DFT results

We ran DFT (LDA) on a two-dimensional (2D) nanosheet of monoclinic ordered Hf0.5Zr0.5S2 (C2/m) (2 layers thick) and found that its cleavage energy is 0.26 J/m². We ran DFT-r2SCAN on cubic Y3Pd4Cu4Sb4 (P-43m) and found that its volume is 19.2 Å³ per atom.